crystal  method  remark  vibrational entropy at 300 K [k_B per atom]  zero-point energy [meV/atom]
amorphous C-H-Si (25 at.% H and 18 at.% Si, balance C, ρ = 2.700 g/cm³)  r²SCAN+rVV10  a learned potential made the glass; the glass is under strong stress  0.771  181
amorphous Hf46Al26La15Zr13 oxide  r²SCAN+rVV10  a learned potential made the glass  2.31  70.6
amorphous Ge0.18Te0.66Se0.16  r²SCAN+rVV10  a learned potential made the glass  5.74  20.4
amorphous Zr0.84Al0.16O1.92  r²SCAN+rVV10  a learned potential made the glass  2.15  71.5
amorphous SiBOxNy (Si:B = 80:20, O:N = 71:29)  r²SCAN+rVV10  a learned potential made the glass  1.49  112
amorphous Sn15Te85  r²SCAN+rVV10  a learned potential made the glass  6.23  15.7
amorphous SiBAlOxNy (Si:B:Al = 56:29:15, O:N = 70:30)  r²SCAN+rVV10  a learned potential made the glass; the cells have voids  1.48  112
amorphous HfLaZrOxNy (Hf:La:Zr = 50:39:11, O:N = 87:13)  r²SCAN+rVV10  a learned potential made the glass  2.73  60.4